crystal  symmetry  theory  colour CIELAB (L*)  colour CIELAB (a*)  colour CIELAB (b*)  colour CIELAB (C*)
SrNiGa₂  Cmcm  DFT-r2SCAN  71  8  5  10
Mg₃Ru₂PtSn₃  P6̄2m  DFT-r2SCAN  72  2  3  4
Y₈Si₁₁  Imm2  DFT-r2SCAN  78  0.00  8  8
MgGa3Al2  Cmmm  DFT-r2SCAN  95  1  -2  2
CuNbSe₂  P6₃mc  DFT-r2SCAN  70  5  2  5
Pd8Al  I4/mmm  DFT-r2SCAN  85  1  4  4
Sr₂AuGa₂  C2/m  DFT-r2SCAN  83  -5  10  11
BaZn₂Al₄  Cmmm  DFT-r2SCAN  87  1  2  2
ZrTiInN  P3̄m1  DFT-r2SCAN  79  -2  3  3
La₂Pd₂Si  Immm  DFT-r2SCAN  77  -4  6  7
TaNbW  Fmm2  DFT-r2SCAN  79  1  2  2
Sr₂AgZn  Amm2  DFT-r2SCAN  85  -2  9  9
La₂NiPt₃Ge₄  P4̄m2  DFT-r2SCAN  72  3  1  3
CaLaPd₅Ga₂  P4/mmm  DFT-r2SCAN  79  -4  3  5
Ca₂N₂Br  C2/c  DFT-r2SCAN  43  20  -8  21
TaFe4Cu  F-43m  DFT-r2SCAN  82  -3  8  9
Mg14InAl  P4/mmm  DFT-r2SCAN  96  0.00  0.00  0.00
CaPt₂Zn₃  Cmcm  DFT-r2SCAN  79  0.00  9  9
Sr2ZnAl2  C2/m  DFT-r2SCAN  77  1  -1  2
VCo₂Ga₃  P4/mmm  DFT-r2SCAN  79  3  6  7
Ca₂Rh₄AuSb₃  P4̄m2  DFT-r2SCAN  76  0.00  2  2
LaCrAsO  P4/nmm  DFT-r2SCAN  58  2  -3  4
Hf₅Zn₄Al  P4/mmm  DFT-r2SCAN  80  -1  0.00  1
Zr₃CuO  Cmcm  DFT-r2SCAN  79  0.00  4  4